DFT results

* VAl2ZnO6 (C2/c, No. 15): r2SCAN+U O 2p electron count per atom (filled states) 5.1, VBM-referenced center of mass of the occupied O 2p partial DOS -3.99 eV
* ordered BaMg0.5Zn1.5Si2 (P-4m2, No. 115): DFT-r2SCAN Ba 5p electron count per atom (filled states) 6.0, occupied Ba 5p band center relative to the Fermi level -13.31 eV, Zn 3d electron count per atom (filled states) 10, occupied Zn 3d band center relative to the Fermi level -7.45 eV, Si 3p electron count per atom (filled states) 3.8, occupied Si 3p band center relative to the Fermi level -2.33 eV
* Cr2TaO6 (P-31m): r2SCAN+U Cr 3d electron count per atom (filled states) 4.0, occupied Cr 3d band center relative to the Fermi level -2.93 eV, Ta 5d electron count per atom (filled states) 2.3, occupied Ta 5d band center relative to the Fermi level -4.83 eV, O 2p electron count per atom (filled states) 4.9, occupied O 2p band center relative to the Fermi level -3.73 eV
* Cu2SO4 (Fddd, No. 70): r2SCAN+rVV10 Cu 3d electron count per atom (filled states) 9.7, VBM-referenced center of mass of the occupied Cu 3d partial DOS -1.46 eV, S 3p electron count per atom (filled states) 1.2, VBM-referenced center of mass of the occupied S 3p partial DOS -9.35 eV, O 2p electron count per atom (filled states) 4.7, VBM-referenced center of mass of the occupied O 2p partial DOS -6.05 eV